Calculated properties

Y$_5$Zr$_6$NbN$_{12}$ (P4/mmm) / DFT (PBEsol) / magnetic moment 0.00 μB/formula unit
nickel metasilicate (C2/c) / BEEF-vdW (remark: other calculations of this phase find no net moment) / M$_{tot}$ per f.u. 2.0 Bohr magnetons
RuIrCo (P3m1) / TM (remark: another spin order may be lower) / net magnetic moment 1.73 μB per formula unit
AsTe$_2$ (P2$_1$/c) / r2SCAN+D4 / total spin moment per formula unit 0.00 μB
LaSiCN (Cmce) / HSE06 hybrid DFT / magnetic moment 0.00 μB/formula unit
Sr3V2O8 (R-3m) / r2SCAN meta-GGA / magnetic moment 0.01 μB per formula unit
scandium monotelluride (Fm$\bar{3}$m) / r2SCAN+rVV10 / magnetic moment 0.00 μB/formula unit
Hf$_2$Ga (I4/mcm) / r2SCAN meta-GGA / magnetic moment 0.00 μB per formula unit
CaMn$_2$F$_6$ (Pmn2$_1$) / r2SCAN+U / total spin moment 0.00 μB per formula unit
A-lanthanum oxide / r2SCANh / net magnetic moment 0.00 μB/formula unit
rubidium uranate (I4/mmm) / r2SCAN meta-GGA / total spin moment per formula unit 0.00 μB
Hf$_2$Ni$_2$Bi$_5$ (R3m) / r2SCAN meta-GGA / magnetic moment 0.00 μB/formula unit